Calculations on NbNiSn in F-43m with r²SCAN yield a plasma frequency ω_p of 3.48 eV, a v_F,rms of 2.65 ×10⁵ m/s and a resistivity–mean free path product (ρλ) of 11.4 ×10⁻¹⁶ Ω m².
Calculations on La2NiGe3 in Fmmm with r²SCAN yield a plasma frequency ω_p of 2.61 eV, a v_F,rms of 3.35 ×10⁵ m/s, a resistivity–mean free path product (ρλ) of 25.0 ×10⁻¹⁶ Ω m², an ω_p,min of 2.40 eV, a plasma frequency along the direction where it is highest of 2.80 eV and a ρ × λ (best axis) of 21.4 ×10⁻¹⁶ Ω m².
Calculations on Sr4Rh2Ga3 in C2/m with r²SCAN yield a plasma frequency ω_p of 3.00 eV, a v_F,rms of 4.04 ×10⁵ m/s, a resistivity–mean free path product (ρλ) of 24.2 ×10⁻¹⁶ Ω m², an ω_p,min of 2.47 eV, a plasma frequency along the direction where it is highest of 3.65 eV and a ρ × λ (best axis) of 17.1 ×10⁻¹⁶ Ω m².
Calculations on ScZrAg6 in Pmm2 with r²SCAN yield a plasma frequency ω_p of 3.74 eV, a v_F,rms of 4.32 ×10⁵ m/s, a resistivity–mean free path product (ρλ) of 16.6 ×10⁻¹⁶ Ω m², an ω_p,min of 3.21 eV, a plasma frequency along the direction where it is highest of 4.50 eV and a ρ × λ (best axis) of 11.9 ×10⁻¹⁶ Ω m².
Calculations on TiH2Te2 in C2/m with r2SCAN+rVV10 yield a plasma frequency ω_p of 2.26 eV, a v_F,rms of 4.04 ×10⁵ m/s, a resistivity–mean free path product (ρλ) of 42.5 ×10⁻¹⁶ Ω m², an ω_p,min of 0.11 eV, a plasma frequency along the direction where it is highest of 2.78 eV and a ρ × λ (best axis) of 28.2 ×10⁻¹⁶ Ω m².
Calculations on BaNi4Sb2 in R-3m with r²SCAN yield a plasma frequency ω_p of 3.52 eV, a v_F,rms of 4.25 ×10⁵ m/s, a resistivity–mean free path product (ρλ) of 17.9 ×10⁻¹⁶ Ω m², an ω_p,min of 1.34 eV, a plasma frequency along the direction where it is highest of 4.20 eV and a ρ × λ (best axis) of 12.6 ×10⁻¹⁶ Ω m².
With r²SCAN, we obtain for Ni8Sb in I4/mmm a plasma frequency ω_p of 4.58 eV, a v_F,rms of 2.94 ×10⁵ m/s, a resistivity–mean free path product (ρλ) of 8.47 ×10⁻¹⁶ Ω m², an ω_p,min of 4.53 eV, a plasma frequency along the direction where it is highest of 4.68 eV and a ρ × λ (best axis) of 7.73 ×10⁻¹⁶ Ω m².
Calculations on TiNi5Ga2 in I4/mmm with r²SCAN yield a plasma frequency ω_p of 3.32 eV, a v_F,rms of 4.30 ×10⁵ m/s, a resistivity–mean free path product (ρλ) of 21.2 ×10⁻¹⁶ Ω m², an ω_p,min of 3.14 eV, a plasma frequency along the direction where it is highest of 3.41 eV and a ρ × λ (best axis) of 19.2 ×10⁻¹⁶ Ω m².